DFT results

optPBE-vdW predicts that 1T-PdSe2 has a unit cell volume of 62.72 Å³ and a number of atoms in the cell of 3.